Computed values

LiCu3Ti2O6 [C2/m, monoclinic]
functional: r2SCAN+U
total spin moment: 0.00 μB per formula unit

Sc6Pd6CuAl16 [Fm-3m, cubic]
functional: DFT (r2SCAN)
remark: the magnetic order is undecided
total spin moment: 3.00 μB per formula unit

Li3MgSi4 [C2]
functional: DFT (r2SCAN)
total spin moment: 0.00 μB per formula unit

Co2TaO4 [Imma, orthorhombic]
functional: HSE03
remark: another spin order may be lower
total spin moment: 5.00 μB per formula unit

C24H32N6NiO12 [P-1]
functional: r2SCAN+rVV10
total spin moment: 2.00 μB per formula unit

Na2TeO4 [C2/m]
functional: DFT (r2SCAN)
total spin moment: 0.00 μB per formula unit

Hf4Ti2Os4Pd3 [I4/mmm]
functional: DFT (r2SCAN)
total spin moment: 0.00 μB per formula unit

Na2BeO2 [Fmmm]
functional: DFT (r2SCAN)
total spin moment: 0.00 μB per formula unit

Bi2GeO4(SO4) [I-4, tetragonal]
functional: hybrid DFT (HSE06)
total spin moment: 0.00 μB per formula unit

NaYNiGa3 [I-4m2, tetragonal]
functional: DFT (r2SCAN)
total spin moment: 0.00 μB per formula unit

Rh3Si [P4/mmm, tetragonal]
functional: r2SCAN+SOC
remark: another spin order may be lower
total spin moment: 1.72 μB per formula unit

Ca2VReO6 [P2_1/c, monoclinic]
functional: DFT (r2SCAN)
remark: the magnetic order is undecided
total spin moment: 0.00 μB per formula unit

SrCa3Pd [Pm-3m, cubic]
functional: DFT (PBEsol)
total spin moment: 0.00 μB per formula unit

Li4Sn [I4/m]
functional: DFT (LDA)
total spin moment: 0.00 μB per formula unit

Cd2AsI [I-42d, tetragonal]
functional: r2SCAN+rVV10
total spin moment: 0.00 μB per formula unit

Nb3Si2 [P4/mbm]
functional: r2SCAN+rVV10
total spin moment: 0.00 μB per formula unit